First-principles data

Within r²SCAN, of the electrons alone, at long wavelengths, pyrite-type MgSe2 is found to have a birefringence of 0.000 and a real part of the refractive index of 2.549.
cubic ZrPtGe (space group F-43m) (uniaxial strain ε = -2% along [110]) was studied in SevenNet-l3i5 (machine-learned potential), where its lowest optical-branch frequency at the BZ center (negative for an imaginary mode) equals 168.1 cm-1.
Within LDA+U, tetragonal TaVO5 (space group I4mm) is found to have a calculated lowest direct bandgap of 0.240 eV.
Within DFT (r2SCAN), tetragonal TaIrNiAl (space group P4mm) (remark: without LO-TO splitting) is found to have a highest phonon wavenumber at q = 0 (without LO–TO splitting) of 345 cm-1.